SrNi5B2 (Immm) by r²SCAN => Ni–B nearest-neighbor distance 1.99 Å, Sr–Ni nearest-neighbor distance 2.98 Å
Ti2RhIn (P4/mmm) by r²SCAN => Ti–Rh nearest-neighbor distance 2.68 Å, nearest-neighbour In–In distance 2.92 Å